First-principles data

| formula | symmetry | system | functional | BTE-calculated κ$_{latt}$ in the direction of easiest heat flow at 600 K (DFT-HSE06) [W/m-K] | isotropic average of κ$_{l}$ at 600 K in the absence of isotopic disorder (HSE06 Boltzmann transport calculation) [W/m-K] | four-phonon scattering rate normalized to the total rate for heat-carrying phonons at 600 K (BTE at the HSE06 level) [%] | thermal-conductivity-weighted median phonon mean free path at 600 K from HSE06 BTE calculations [nm] | lattice thermal conductivity κ$_{a}$ at 600 K (Boltzmann transport, HSE06 hybrid functional) [W/m-K] | κ$_{ph}$,b (600 K, HSE06 BTE) [W/m-K] |
|---|---|---|---|---|---|---|---|---|---|
| Sr4Cu2O7 | C2/m | temperature: 600 | HSE06 | 1.57 | 1.31 | 13.5 | 8.4 | 1.19 | 1.18 |